When tetragonal W-Cu compound WCu8 in I4/mmm is calculated with PET-OMat-S (machine-learned potential), the conventional cell volume is 224.4 Å³, the number of atoms in the cell is 18 and the volume per atom is 12.47 Å³.
We ran r2SCAN on rhombohedral Hf2ZrC2 (hafnium zirconium carbide) in R-3m and found that its unit cell volume (hexagonal axes, 15 atoms) is 228.2 Å³.
When hexagonal Zr-Co-Cu compound Zr3Co2Cu3 in P-62m is calculated with EAM (force field) (remark: doubtful: it relaxed to a cell whose proportions differ from the given one's by over 8%), the unit cell volume (Z = 1) is 122.0 Å³.
When rhombohedral Co3SnGeS2 in R-3m is calculated with r2SCAN, the cell volume (hexagonal axes, Z = 3) is 303.0 Å³.
We ran r2SCAN+rVV10 on Pb3Bi24ThTe12Se12S4 in Cm and found that its volume of the conventional unit cell (Z = 2) is 3564 Å³ and its volume per atom is 31.82 Å³.
We ran MACE-MPA-0+D3(BJ) (machine-learned potential) on rhombohedral GaAlO3 (gallium aluminum oxide) in R3c and found that its conventional cell volume (hexagonal axes, 30 atoms) is 274.5 Å³.
When tetragonal CaCoNiSb2 (calcium cobalt nickel antimonide) in I-4m2 is calculated with MACE-MPA-0 (machine-learned potential), the volume of the conventional unit cell (Z = 2) is 202.4 Å³ and the volume per atom is 20.24 Å³.
When trigonal RuCoPdSi6 (ruthenium cobalt palladium silicide) in P3m1 is calculated with PBEsol, the volume of the unit cell is 128.6 Å³ and the number of formula units Z is 1.
We ran r2SCAN on LaAlO3 in Imma and found that its unit cell volume is 218.2 Å³, its number of atoms in the cell is 20 and its volume per atom is 10.91 Å³.
We ran MACE-MPA-0 (machine-learned potential) on hexagonal CuIn2GeO6 in P-6m2 and found that its conventional cell volume (Z = 1) is 121.1 Å³.
When tetragonal K3TaO8 (potassium tantalum oxide) in I-42m is calculated with PET-OMAD-S (machine-learned potential), the unit-cell volume (Z = 2) is 359.3 Å³.
When In3TeSeS in P3m1 is calculated with r2SCAN, the unit cell volume (Z = 1) is 158.5 Å³ and the volume per atom is 26.42 Å³.
We ran r2SCAN+U+rVV10 on monoclinic Ba2Ti6O13 (barium titanium oxide) in C2/m and found that its cell volume V (Z = 2) is 533.8 Å³ and its volume per atom is 12.71 Å³.
When orthorhombic Ni2TiTe2 (nickel titanium telluride) in Pnma is calculated with r2SCAN, the volume of the conventional unit cell (20 atoms) is 403.8 Å³ and the volume per atom is 20.19 Å³.
We ran LDA on rhombohedral V2AuC (vanadium gold carbide) in R-3m and found that its cell volume V (hexagonal axes, Z = 3) is 143.4 Å³.
When Sr2MnO4 in I4/mmm is calculated with LDA, the unit cell volume (Z = 2) is 169.8 Å³ and the volume per atom is 12.13 Å³.
When tetragonal LuSF in P4/nmm is calculated with Hartree-Fock+SOC, the unit cell volume (6 atoms) is 99.72 Å³.
We ran r2SCAN on PdO2 in Pnnm and found that its unit cell volume is 62.70 Å³ and its number of atoms in the cell is 6.
We ran HSE06 on Ba2SrSb2 in P-3m1 and found that its unit cell volume is 213.9 Å³ and its number of atoms in the cell is 5.
We ran SOGGA on In4C2SSe in I-4 and found that its conventional cell volume is 333.9 Å³ and its number of atoms in the cell is 16.
We ran PET-OMat-S (machine-learned potential) on rhombohedral CdSnAs2 (cadmium tin arsenide) in R-3m and found that its volume of the unit cell (hexagonal axes, Z = 3) is 281.6 Å³.
We ran r2SCAN on orthorhombic Ti-Ni compound TiNi in Pnma and found that its volume of the unit cell (Z = 8) is 215.5 Å³.
When rhombohedral K4MgSb2 (potassium magnesium antimonide) in R-3m is calculated with PBE, the unit-cell volume (hexagonal axes) is 975.7 Å³, the number of atoms in the cell is 21 and the volume per atom is 46.46 Å³.
When orthorhombic Ca-Pt-Cd compound CaPtCd2 in Cmcm is calculated with r2SCAN, the unit cell volume (16 atoms) is 355.5 Å³.